Crystal & Symmetry & System & Method & Remark & Result \\
\hline
Zr2ON2 & P1 & vacancy on the zirconium sublattice (VZr), Wyckoff position 1a (0.79, 0.32, 0.04) & r2SCAN with HSE06 band edges & further charges may be stable & transition level (3+/4+) above Ev 1.01 eV; transition level (3+/4+) below Ec 1.64 eV; triple donor level (2+/3+) above Ev 1.03 eV; triple donor level (2+/3+) below Ec 1.62 eV; transition level (4-/2+) above Ev 1.26 eV; transition level (4-/2+) below Ec 1.39 eV \\
ordered KI0.5Br0.5 & R-3m & - & r2SCAN+rVV10 & - & E(VB) − E(VB−1) 0.00 eV \\
Ca2ScGaS5 & Cmc21 & - & r²SCAN & - & hole mass parallel to the c-axis 1.1 m_0; mh* along b 1.3 m_0; effective mass of holes in the a direction 1.4 m_0 \\
Sm(OH)2Br & P21/m & - & HSE06 & 4f levels left out & computed min. direct gap 5.39 eV \\
Ti2Ir & I4/mmm & - & r²SCAN & - & 400–700 nm absorption cross section per volume of a sphere in water in the small-particle limit 10 μm²/μm³; 700–1350 nm absorption cross section per volume of a sphere in water in the small-particle limit 3.4 μm²/μm³ \\
V3O7 & Pmmn & absolute temperature 600 K & r2SCAN+U+rVV10 & - & lattice thermal conductivity 3.9 W/m-K; kL (no isotope scattering) 3.9 W/m-K; phonon thermal conductivity κph in grains of size 100 nm 3.3 W/m-K; phonon thermal diffusivity 1.3 mm²/s; CV 3.08 MJ/(m³ K); anharmonic linewidth/frequency (heat-capacity-weighted, %) 3.9 \\
CaF2(110) [Fm-3m] on InGaP2(112) [P-4m2] [zincblende (110)] & - & - & r2SCAN+rVV10 with HSE06 band edges & - & VBM of CaF2 relative to InGaP2 -5.34 eV; CBM of CaF2 relative to InGaP2 2.37 eV \\
HfSiO4 & I41/amd & -2% uniaxial strain along [110] & HSE06 & - & computed direct band gap 7.680 eV \\